r²SCAN gives Y5AgS4 (space group C2/m, monoclinic) a unit-cell volume of 442.2 Å³ and a number of formula units Z of 2. r²SCAN predicts that Sc5PtAl4 (space group P4/mmm, tetragonal) has a volume of the conventional unit cell (10 atoms) of 188.7 Å³ and a volume per atom of 18.87 Å³. PBEsol predicts that In2Al2P3As (space group Amm2, orthorhombic) has a unit-cell volume (16 atoms) of 374.1 Å³ and a volume per atom of 23.38 Å³. PBE predicts that AlInN2 (space group P4/mmm, tetragonal) has a unit cell volume of 44.09 Å³ and a number of formula units Z of 1. rev-vdW-DF2 gives Sb4AsTe7 (space group P-3m1, trigonal) a conventional cell volume of 378.1 Å³, a number of formula units Z of 1 and a volume per atom of 31.51 Å³. r2SCAN+SOC gives Sc6Si2Te3Se (space group C2, monoclinic) a cell volume V of 553.7 Å³, a number of formula units Z of 2 and a volume per atom of 23.07 Å³. SevenNet-l3i5 (machine-learned potential) gives ordered TiIn0.5Ga0.5 (space group P4/mmm, tetragonal) a cell volume of 69.99 Å³, a number of atoms in the cell of 4 and a volume per atom of 17.50 Å³. PBEsol predicts that ScSbF6 (space group C2/m, monoclinic) has a cell volume (Z = 2) of 294.1 Å³. PBEsol+D3(BJ) gives β-LiAlH4 a conventional cell volume (Z = 4) of 189.9 Å³ and a volume per atom of 7.911 Å³. r2SCAN+SOC gives Y5ScAsS5 (space group P1, triclinic) a volume of the unit cell of 253.8 Å³ and a number of formula units Z of 1. HSE06 predicts that CsTbTe4 (space group P4/nbm, tetragonal) has a unit cell volume of 450.6 Å³ and a number of formula units Z of 2. r²SCAN predicts that FeSi-type TcSi has a unit cell volume (8 atoms) of 106.8 Å³. PBEsol predicts that TiSi3C4 (space group R3m, rhombohedral) has a volume of the conventional unit cell (hexagonal axes) of 262.7 Å³, a number of atoms in the cell of 24 and a volume per atom of 10.95 Å³. r²SCAN predicts that Li2(OH)I (space group Pnma) has a cell volume V of 382.6 Å³, a number of formula units Z of 4 and a volume per atom of 19.13 Å³. HSE06 predicts that SrZnO2 (space group I-42d) has a unit cell volume of 231.7 Å³ and a number of atoms in the cell of 16. r2SCAN+D4 predicts that C4O2S4 (space group P21/c, monoclinic) has a unit cell volume (Z = 2) of 354.6 Å³. SevenNet-0 (machine-learned potential) gives AcCuOTe (space group P4/nmm, tetragonal) a unit cell volume (Z = 2) of 174.3 Å³. PET-OMat-S+D3(BJ) (machine-learned potential) gives Cd4SSe3 (space group Pmm2) a volume of the conventional unit cell of 222.2 Å³ and a number of atoms in the cell of 8. r2SCAN+rVV10 predicts that C5H6N2O3 (space group P21/c, monoclinic) has a unit cell volume (64 atoms) of 578.6 Å³. r²SCAN gives Hf4Hg3TlN2 (space group P-3m1) a unit-cell volume (Z = 2) of 356.6 Å³. r2SCAN+rVV10 predicts that Ca3Au (space group Pnma, orthorhombic) has a unit cell volume (Z = 4) of 518.6 Å³ and a volume per atom of 32.41 Å³. r2SCAN+U+rVV10 predicts that CsGe2VBr8 (space group P-3, trigonal) has a volume of the unit cell (Z = 1) of 372.0 Å³. r²SCAN gives Y6PtZn5 (space group Cmmm) a unit cell volume of 534.8 Å³ and a number of formula units Z of 2. PET-OMat-S (machine-learned potential) gives Y2CoNi4Si3 (space group P-4m2, tetragonal) a cell volume of 147.7 Å³ and a number of formula units Z of 1. r2SCAN+rVV10 predicts that 2-MnP4 (space group P-1) has a cell volume of 144.1 Å³ and a number of atoms in the cell of 10. PBE predicts that RuCoPdNi (space group Pmmm, orthorhombic) has a cell volume of 51.94 Å³ and a number of atoms in the cell of 4. PBEsol predicts that Ca3La3Al2GaSi3 (space group C2, monoclinic) has a volume of the unit cell of 614.3 Å³, a number of formula units Z of 2 and a volume per atom of 25.59 Å³. LDA gives CuInSn2 (space group P-6m2) a unit cell volume (Z = 2) of 181.0 Å³. HSE06 gives Ba2OTe (space group P4/nmm, tetragonal) a unit cell volume of 257.0 Å³ and a number of formula units Z of 2. rVV10 gives V3TeSe5 (space group Cm, monoclinic) a cell volume V of 383.0 Å³ and a number of formula units Z of 2. PBEsol gives tetragonal perovskite KNbO3 a conventional cell volume (Z = 1) of 64.07 Å³. r2SCAN+rVV10 gives Ag2S2O5 (space group P21/m, monoclinic) a cell volume of 256.5 Å³ and a number of formula units Z of 2.